With PBEsol+DMFT, we obtain for Ta3W4Ru [Pmm2] an electronic specific heat coefficient of 14.224 mJ/(mol K²).

Calculations on Sc4CuGaO [Cmcm] with DFT (r2SCAN) yield a ΔE_hull of 94 meV/atom, an energy of cohesion of 4.84 eV/atom, a total DOS at the Fermi energy of 0.08 per eV per atom, an unrenormalized Sommerfeld coefficient γ0 of 1.33 mJ/(mol K²) and a calculated density of 4.40 g/cm3.

Calculations on A15 Cr3Ir with PBEsol+DMFT yield an electronic specific heat coefficient of 22.160 mJ/(mol K²).

With r2SCAN+U, we obtain for Ba3CoRu2O9 [Cmcm] a constant-volume heat capacity at 50 K of 66 J/(mol K), a constant-volume heat capacity at 100 K of 152 J/(mol K), a constant-volume heat capacity at 200 K of 255 J/(mol K), a constant-volume heat capacity at 298 K of 304 J/(mol K), a constant-volume heat capacity at 600 K of 354 J/(mol K) and a constant-volume heat capacity at 1000 K of 366 J/(mol K).

With PBEsol+DMFT, we obtain for Sc4PdPt2Ga [R-3m] an electronic specific heat coefficient of 11.632 mJ/(mol K²).

Calculations on ScPd2Au [P4/mmm] with DFT (r2SCAN) yield a ΔE_hull of 0.0 meV/atom, an energy of cohesion of 4.78 eV/atom, a total DOS at the Fermi energy of 0.19 per eV per atom, an unrenormalized Sommerfeld coefficient γ0 of 1.76 mJ/(mol K²), a calculated density of 11.63 g/cm3 and a formation energy E_f calculated with spin–orbit coupling (SOC) of -0.877 eV/atom.

Calculations on amorphous B0.41Si0.4Ti0.19O1.79 with r2SCAN+rVV10 (remark: a learned potential made the glass) yield a phonon entropy at 300 K of 1.78 k_B per atom and an energy of zero-point motion of 108 meV/atom.

With DFT (r2SCAN), we obtain for ordered Ta2Ge0.5Si0.5 [P4/mcc] a ΔE_hull of 36 meV/atom, an energy of cohesion of 7.21 eV/atom, a total DOS at the Fermi energy of 0.55 per eV per atom, an unrenormalized Sommerfeld coefficient γ0 of 3.87 mJ/(mol K²), a calculated density of 13.94 g/cm3 and a formation energy E_f calculated with spin–orbit coupling (SOC) of -0.497 eV/atom.

With DFT (r2SCAN), we obtain for Mn3Si5 [P-4n2] a ΔE_hull of 54 meV/atom, an energy of cohesion of 4.34 eV/atom, a total DOS at the Fermi energy of 0.38 per eV per atom, an unrenormalized Sommerfeld coefficient γ0 of 7.12 mJ/(mol K²) and a calculated density of 5.34 g/cm3.

With r2SCAN+U, we obtain for W2O4(PO4) [P212121] a ΔE_hull of 0.0 meV/atom, a total DOS at the Fermi energy of 0.07 per eV per atom, an unrenormalized Sommerfeld coefficient γ0 of 1.6 mJ/(mol K²), a calculated density of 5.73 g/cm3 and a DOS at the Fermi level (SOC included) of 0.07 per eV per atom.

Calculations on NbVC [P3m1] with DFT (r2SCAN) yield a ΔE_hull of 74 meV/atom, an energy of cohesion of 6.75 eV/atom, a total DOS at the Fermi energy of 0.32 per eV per atom, an unrenormalized Sommerfeld coefficient γ0 of 2.28 mJ/(mol K²) and a calculated density of 6.90 g/cm3.

With PBEsol+DMFT, we obtain for AgCuBr6 [P312] an electronic specific heat coefficient of 11.912 mJ/(mol K²).

With DFT (r2SCAN), we obtain for BaNiCuSi [P-3m1] a ΔE_hull of 36 meV/atom, an energy of cohesion of 4.18 eV/atom, a total DOS at the Fermi energy of 0.39 per eV per atom, an unrenormalized Sommerfeld coefficient γ0 of 3.68 mJ/(mol K²) and a calculated density of 5.84 g/cm3.

Calculations on ZnMnCr2F8 [C2/m] with r2SCAN+U yield a S_vib(50 K) of 23 J/(mol K), a S_vib(100 K) of 85 J/(mol K), a S_vib(200 K) of 210 J/(mol K), a S_vib(298 K) of 306 J/(mol K), a S_vib(600 K) of 499 J/(mol K) and a S_vib(1000 K) of 648 J/(mol K).

Calculations on FeRuRh2 [P4/mmm] with DFT (r2SCAN) yield a ΔE_hull of 96 meV/atom, an energy of cohesion of 5.49 eV/atom, a total DOS at the Fermi energy of 0.72 per eV per atom, an unrenormalized Sommerfeld coefficient γ0 of 6.84 mJ/(mol K²) and a calculated density of 11.29 g/cm3.

Calculations on Y4Rh3Pt [P4/mmm] with PBEsol+DMFT yield an electronic specific heat coefficient of 10.280 mJ/(mol K²).

With PBEsol+DMFT, we obtain for CaCo2As2 [I4/mmm] an electronic specific heat coefficient of 28.870 mJ/(mol K²).

With r2SCAN+rVV10, we obtain for amorphous Si69P16B15 oxide (remark: a learned potential made the glass; the cells have voids) a phonon entropy at 300 K of 1.71 k_B per atom and an energy of zero-point motion of 109 meV/atom.

Calculations on Zn5Be4Fe3Si6O24 [P1] with r2SCAN+U, quasi-harmonic to first order, at constant pressure, with the electrons' part, if any yield a CP (r²SCAN+U, T = 300 K) of 697 J/(mol K).

With PBEsol+DMFT, we obtain for CoV2Se4 [C2/m] an electronic specific heat coefficient of 27.363 mJ/(mol K²).

Calculations on Rb2Pu3IrO12 [C2] with DFT (r2SCAN) yield a ΔE_hull of 116 meV/atom, an energy of cohesion of 5.16 eV/atom, a total DOS at the Fermi energy of 0.16 per eV per atom, an unrenormalized Sommerfeld coefficient γ0 of 6.8 mJ/(mol K²), a calculated density of 6.82 g/cm3 and a formation energy E_f calculated with spin–orbit coupling (SOC) of -2.337 eV/atom.

With DFT (r2SCAN), we obtain for LiGeTaO5 [P21/c] a S_vib(50 K) of 9.6 J/(mol K), a S_vib(100 K) of 36.0 J/(mol K), a S_vib(200 K) of 95.2 J/(mol K), a S_vib(298 K) of 147.2 J/(mol K), a S_vib(600 K) of 263.2 J/(mol K) and a S_vib(1000 K) of 359.2 J/(mol K).

With DFT (r2SCAN), we obtain for Ba2Rh3Sn [R-3m] an energy of cohesion of 4.36 eV/atom, a total DOS at the Fermi energy of 0.50 per eV per atom, an unrenormalized Sommerfeld coefficient γ0 of 7.08 mJ/(mol K²), a calculated density of 8.80 g/cm3 and a formation energy E_f calculated with spin–orbit coupling (SOC) of -0.420 eV/atom.

Calculations on W2V2STe7 [P3m1] with PBEsol+DMFT yield an electronic specific heat coefficient of 39.89 mJ/(mol K²).